Computed values

Within r²SCAN, LaNi$_{4}$Sn in Cmmm, no. 65 is found to have an enthalpy of formation of -0.33 eV atom⁻¹. CaLa2BiO6 in R3 was studied in r²SCAN, where its elastic stiffness constant C$_{11}$ equals 194 GPa, its elastic stiffness constant C$_{12}$ equals 104 GPa, its elastic stiffness constant C$_{13}$ equals 61.3 GPa, its elastic stiffness constant C$_{33}$ equals 97.3 GPa, its elastic stiffness constant C$_{44}$ equals 43.2 GPa and its elastic stiffness constant C$_{14}$ equals -0.6 GPa. Within r²SCAN, La6SnSb in P4/mmm is found to have a La–La nearest-neighbor distance of 3.55 Å, a shortest La–Sb bond length of 3.55 Å and a shortest La–Sn bond length of 3.56 Å. Br$_{6}$KPmSr in P-31c, no. 163 was studied in r²SCAN+rVV10, where its electron eff. mass (ab plane) equals 3.0 mₑ and its electron effective mass m$_{e}$* along the c direction equals 13 mₑ. Within r²SCAN shifted to the HSE06 gap, P$_{3}$RbZn$_{4}$ in P4/mmm, no. 123 is found to have a n$_{o}$(589 nm) of 3.33 and a real part of the refractive index for E ∥ c at 589 nm of 3.20. Within DD-RSH-CAM, an O vacancy in 9R perovskite barium metasilicate (Wyck. 18h, x/a = 0.14, y/b = 0.86, z/c = 0.56) (remark: further charges may be stable) is found to have a trap level E$_{t}$ − E$_{v}$ (+/2+) of 4.92 eV, a trap depth E$_{c}$ − E$_{t}$ (+/2+) of 1.96 eV, a trap level E$_{t}$ − E$_{v}$ (0/+) of 4.97 eV and a trap depth E$_{c}$ − E$_{t}$ (0/+) of 1.91 eV. Within GGA-PBEsol, GeSi$_{2}$ in P-3m1, no. 164 (+1% equibiaxial strain in (0001)) is found to have an elastic strain energy of 2.589 meV per atom and an average in-plane stress (tensile positive) of 1.964 GPa. Within r²SCAN with HSE06 band edges, a substitutional N impurity at the O site in scheelite scandium orthovanadate (at the chemical potential limit most favorable to the defect) (remark: further charges may be stable) is found to have a defect formation energy at mid-gap of 3.55 eV.